DFT results

LaCoO3 (Pnma) by PET-OMat-S (machine-learned potential) → unit cell volume (Z = 4) 233.0 Å³, volume per atom 11.65 Å³
La5Ni2Ag2In2 (Pbam, no. 55) by DFT-PBE → unit cell volume (22 atoms) 572.2 Å³